With r2SCAN+rVV10 with HSE06 band edges, we obtain for Br on Se's site in SrTeSe2 in Pm (site 2c at 0.51 0.25 0.14) a (+/0) defect level above the top of the valence band of 0.93 eV and a (+/0) defect level below the bottom of the conduction band of 0.01 eV.